{"formula": "Cd3ZnTe4", "sg": "P3m1", "xc": "PBEsol", "incompressibility [GPa]": 43}
{"formula": "Mg0.5Zn0.5SiP2", "sg": "I-42d", "case": "configurationally random alloy", "xc": "HSE06", "band gap from the valence band maximum to the conduction band edge near k = (0.1, 0, 1) [eV]": 2.28}
{"formula": "Tl2Hg2Te3", "sg": "R-3m", "xc": "r2SCAN", "enthalpy of formation [eV atom⁻¹]": -0.23}
{"formula": "Ba2SrYS4", "sg": "P2/m", "xc": "r2SCAN+rVV10", "Y–S nearest-neighbor distance [Å]": 2.82, "Sr–S nearest-neighbor distance [Å]": 2.96, "Ba–S nearest-neighbor distance [Å]": 3.10}
{"formula": "FeRh3Al2", "sg": "P4/mmm", "xc": "r2SCAN", "calculated band gap [eV]": 0.00}
{"formula": "Ba3GaSn2O9", "sg": "P-3m1", "xc": "r2SCAN", "N(EF) [per eV per atom]": 0.41}
{"formula": "a-Al0.62Ti0.38O1.69", "xc": "r2SCAN+rVV10", "remark": "a learned potential made the glass", "vibrational specific heat (harmonic, T = 500 K) [J/g·K]": 0.920, "vibrational specific heat (harmonic, T = 600 K) [J/g·K]": 0.964}
{"formula": "ScMo2O7F", "sg": "P2/c", "xc": "r2SCAN", "elastic modulus c46 [GPa]": -0.6}
{"formula": "BaSr2MnSe4", "sg": "Cmcm", "xc": "r2SCAN+rVV10", "elastic modulus c44 [GPa]": 10.6, "elastic modulus c55 [GPa]": 24.0, "elastic modulus c66 [GPa]": 32.4}
{"formula": "ErAu contact on Si(100)", "xc": "r2SCAN with HSE06 band edges", "remark": "this method failed its lab check; 4f levels left out", "Schottky barrier to the conduction band [eV]": 0.11, "Schottky barrier to the valence band [eV]": 1.01}
{"formula": "HgIn2ZrBr6", "sg": "R3", "xc": "r2SCAN+rVV10 shifted to the HSE06 gap", "calculated optical absorption onset relative to Eg [eV]": 0.06, "direct optical absorption onset E_onset at 10 μm⁻¹ [eV]": 2.65, "optical absorption coefficient for vertical transitions at a wavelength of 589 nm [per μm]": 0.00, "theoretical maximum power conversion efficiency of a 0.5 μm thick solar cell from direct absorption [%]": 10.0}
{"formula": "Sr2(CN2)F2", "sg": "P-3m1", "xc": "r2SCAN", "remark": "without LO-TO splitting", "maximum zone-center phonon frequency (no LO-TO splitting) [1/cm]": 2120}